Simulation summary

Crystal	Symmetry	System	Functional	Remark	Result
MgCo3B2	P6/mmm	-	r2SCAN	-	orbital-resolved DOS at E_F for Co 3d (eV⁻¹ per Co atom) 0.39; orbital-resolved DOS at E_F for B 2p (eV⁻¹ per B atom) 0.088
Y2NiSn	P2_1/m	-	r2SCAN	-	real part of the relative permittivity at 633 nm -0.94; imaginary part of the relative permittivity at 633 nm 19
LiLa2FeO6	R-3	temperature: 300 K	r²SCAN+U	-	median mean free path Λ of thermal energy carriers 4.2 nm; median group velocity of heat-carrying phonons 2.4 km s⁻¹; median heat-carrier lifetime 2.2 ps
SrRu2IrGa4	R-3m	neutral vacancy on the gallium sublattice (VGa) (4-fold site), 32 atoms per supercell	optB88-vdW	-	DOS within ~0.4 eV of E_F 0.597 states/eV per atom
Mn2RuSi	F-43m	-	r2SCAN	-	elastic stiffness C11 173 GPa; elastic stiffness C12 138 GPa; elastic stiffness C44 122 GPa
Ag4HgGe2S7	Cc	S vacancy, site 4a at 0.39 0.19 0.61	r²SCAN with HSE06 band edges	further charges may be stable	trap level E_t − E_v (+2/0) 0.53 eV; trap depth E_c − E_t (+2/0) 1.09 eV
Ba2Sc2Sn2O	I4/mmm	-	r2SCAN	-	bulk modulus B_0 41 GPa
SrAuScTe3	P2_1/m	holes in the valence band	r²SCAN + spin-orbit coupling	The undoped crystal's own electrons and holes change the coefficient by 10 μV/K or more up to 10¹⁹ per cm³ at 600 K and up to 10¹⁹ at 900 K, and the second set's often at heavier doping and lower temperature too. Those values hang on the gap, and on giving electrons and holes the same relaxation time. r2SCAN usually makes a gap too narrow. HSE06 gives these bands a gap of 0.57 eV	Seebeck coefficient at 600 K and a carrier concentration of 1e+18 cm⁻³ 97 uV/K; Seebeck coefficient at 600 K and a carrier concentration of 1e+19 cm⁻³ 240 uV/K; Seebeck coefficient at 600 K and a carrier concentration of 1e+20 cm⁻³ 121 uV/K; Seebeck coefficient at 600 K and a carrier concentration of 1e+21 cm⁻³ 40 uV/K
NiPtP	P2_1/m	-	r2SCAN	-	interband imaginary permittivity ε″ at 3 eV 12; interband imaginary permittivity ε″ at 5 eV 8.4
YTiTaO6	P2_1/c	-	r2SCAN	-	elastic stiffness C44 74.5 GPa; elastic stiffness C55 78.4 GPa; elastic stiffness C66 106 GPa; elastic stiffness C15 6.4 GPa; elastic stiffness C25 5.4 GPa; elastic stiffness C35 5.1 GPa
Ca4TiN4	P-1	substitutional oxygen on the nitrogen site (ON), 2i Wyckoff site with reduced coordinates (0.12, 0.17, 0.57)	r²SCAN with HSE06 band edges	-	zero-phonon transition energy for hole capture by the q = 0 defect 2.24 eV; relaxation energy E_rel (hole capture, initial charge 0) 0.61 eV; mean phonon energy E_ph for capture of a hole by the 0 charge state 48 meV; lower-bound Huang-Rhys factor for capture of a hole by the defect with charge 0 12.6; emission peak energy for radiative hole capture in charge state 0 1.63 eV
LiCa7Mg16F48	P1	(120) facet	r2SCAN	may be polar	γ_surf 0.68 J m-2
TiPd12Al3	P4/mmm	-	r2SCAN	-	interband imaginary permittivity ε″ at 3 eV 16; interband imaginary permittivity ε″ at 5 eV 5.4
K2RhAgH6	P-3m1	-	r2SCAN	-	m_e* (∥ ab) 0.84 m_e; electron effective mass along c 0.47 m_e
Fe6Si2B	P-62m	-	r2SCAN	-	magnetic moment per atom 1.48 μ_B/atom
Cu6AlSi	P-6m2	-	r2SCAN	-	shear modulus 59 GPa; elastic modulus 158 GPa
beryllium(10-11) (P6_3/mmc) on a lead titanate (100) (P4mm) substrate	-	-	r²SCAN+rVV10	this method failed a lab check: work of separation	work of separation per unit area 1.45 J m-2
C12H10MnN4O10	C2/c	-	r²SCAN+rVV10	-	elastic stiffness C11 51.0 GPa; elastic stiffness C12 17.9 GPa; elastic stiffness C13 22.2 GPa; elastic stiffness C22 31.4 GPa; elastic stiffness C23 18.8 GPa; elastic stiffness C33 53.8 GPa
(H3O)Fe(H5O2)F5·2H2O	Pc	-	r²SCAN+U+rVV10	-	mean atomic volume 8.5 Å3/atom
FrAuPo2	P4/mbm	-	r²SCAN shifted to the HSE06 gap + spin-orbit coupling	-	n_o(589 nm) 2.90; real part of the refractive index for E ∥ c at 589 nm 2.88
2H-WSe2	P63/mmc	O on Se's site next to Re on W's site	HSE06	the donor level of Re_W is probably too deep	complex binding energy (positive = bound) for O_Se^{0} + Re_W^{+1} -> (O_Se-Re_W)^{+1} -0.28 eV; complex binding energy (positive = bound) for O_Se^{0} + Re_W^{0} -> (O_Se-Re_W)^{0} -0.13 eV; complex binding energy (positive = bound) for O_Se^{0} + Re_W^{-1} -> (O_Se-Re_W)^{-1} -0.15 eV
alpha-Al2O3	R-3c	Hf on Al's site	HSE06	further charges may be stable	zero-phonon transition energy for hole capture by the q = 0 defect 6.80 eV; relaxation energy E_rel (hole capture, initial charge 0) 1.07 eV; mean phonon energy E_ph for capture of a hole by the 0 charge state 91 meV; lower-bound Huang-Rhys factor for capture of a hole by the defect with charge 0 11.8; classical energy barrier for hole capture by multiphonon emission at charge 0 7.71 eV; emission peak energy for radiative hole capture in charge state 0 5.74 eV
C14H8Cu2N6O	C2/c	-	r²SCAN+rVV10	-	electron effective mass along an axis tilted 10 degrees from [101] 1.3 m_e; electron effective mass along an axis tilted 12 degrees from [10−1] 4.5 m_e; electron mass parallel to the b-axis 9.1 m_e
P4S6	P2_1/c	-	r²SCAN+rVV10	-	E_above_hull 10 meV per atom; E_coh 3.47 eV/atom; D_calc 2.24 g cm⁻³